Computed values

Compound	Space group	Functional	Result
Cd$_3$S$_2$Te	P$\bar{3}$m1	PET-MAD-S 1.6 (machine-learned potential)	unit cell volume 135.7 Å³; number of atoms in the cell 6
Ge2PtSe2Te2	C2/m	r2SCAN+D3(BJ)	unit cell volume 353.6 Å³; number of formula units Z 2; volume per atom 25.25 Å³
Ni$_9$Te$_2$S$_4$	P321	r2SCAN meta-GGA	unit cell volume (Z = 1) 219.0 Å³; volume per atom 14.60 Å³
CsHgAuS$_2$	Cmme	r2SCAN+rVV10	unit cell volume 562.4 Å³; number of formula units Z 4; volume per atom 28.12 Å³
InAl$_3$As$_2$Sb$_2$	Pm	HSE06 hybrid DFT	unit cell volume 218.0 Å³; number of formula units Z 1
Y4VP2Se	P2/m	r2SCAN meta-GGA	unit cell volume 193.0 Å³; number of formula units Z 1
Co$_2$NiBeB$_2$	Cmcm	r2SCAN meta-GGA	unit cell volume (Z = 4) 188.9 Å³
Nb$_4$Si	C2/m	r2SCAN meta-GGA	unit cell volume (160 atoms) 2747 Å³
D019 YAl$_3$	P6$_3$/mmc	r2SCAN meta-GGA	unit cell volume 157.0 Å³; number of atoms in the cell 8
AgTi5	P-6m2	r2SCAN-L	unit cell volume (Z = 1) 103.9 Å³
Pb$_2$CuWO$_6$	I4/m	DFT (PBEsol)	unit cell volume 252.6 Å³; number of atoms in the cell 20; volume per atom 12.63 Å³
Sn$_2$Zn$_2$SeTe$_3$	P3m1	r2SCAN meta-GGA	unit cell volume 279.2 Å³; number of formula units Z 1
NbPd4	I4/m	AM05	unit cell volume (Z = 2) 148.5 Å³; volume per atom 14.85 Å³
Cr2CoGe	P4/mmm	DFT (PBEsol)	unit cell volume (4 atoms) 45.51 Å³
Ag2Au2SnSb	P4mm	DFT-LDA	unit cell volume (Z = 1) 116.6 Å³
Mg$_3$Cd$_2$ZnO$_6$	P3m1	MACE-MPA-0+D3(BJ) (machine-learned potential)	unit cell volume 160.1 Å³; number of formula units Z 1; volume per atom 13.34 Å³
rock-salt KI	-	PET-OMat-S (machine-learned potential)	unit cell volume (Z = 4) 371.4 Å³; volume per atom 46.42 Å³
La$_4$PdO$_7$	C2/m	DFT (PBE)	unit cell volume 377.8 Å³; number of atoms in the cell 24
BaNiGe	P4/nmm	MACE-MPA-0 (machine-learned potential)	unit cell volume (Z = 2) 170.8 Å³
LaMnIn4	Pmma	r2SCAN meta-GGA	unit cell volume (Z = 2) 294.1 Å³; volume per atom 24.51 Å³
SrLaZn$_2$Si$_2$	C2/m	r2SCAN meta-GGA	unit cell volume 278.2 Å³; number of formula units Z 2
wurtzite CdTe	-	PET-OMAD-S (machine-learned potential)	unit cell volume (Z = 2) 137.1 Å³
CuZnGaSe$_3$	Cm	DFT (PBEsol)	unit cell volume 261.5 Å³; number of formula units Z 2
wurtzite CdSe	-	DFT (PBEsol)	unit cell volume 112.5 Å³; number of atoms in the cell 4; volume per atom 28.13 Å³
wolframite InNbO$_4$	-	BLYP	unit cell volume 154.1 Å³; number of formula units Z 2
Ge$_2$Bi$_2$Te$_5$	Cm	PET-OMat-S (machine-learned potential)	unit cell volume (18 atoms) 615.1 Å³
Ba$_2$SrZr$_3$O$_9$	Pmm2	r2SCAN meta-GGA	unit cell volume 220.1 Å³; number of formula units Z 1; volume per atom 14.67 Å³
SrBeGeO$_4$	P6$_3$	HSE06 hybrid DFT	unit cell volume 180.6 Å³; number of atoms in the cell 14
CoAg	P$\bar{6}$m2	DFT (PBEsol)	unit cell volume 27.56 Å³; number of formula units Z 1
Tl4Ta2S11	P-1	r2SCANh	unit cell volume (Z = 2) 913.9 Å³
Sc$_2$Re$_2$B$_2$C	C2/m	r2SCAN meta-GGA	unit cell volume 177.9 Å³; number of atoms in the cell 14
BaSrCoVO$_6$	F$\bar{4}$3m	DFT (PBEsol)	unit cell volume (Z = 4) 446.1 Å³